Simulation summary

r²SCAN gives Al on Si(001) an interface energy of 1.01 J/m².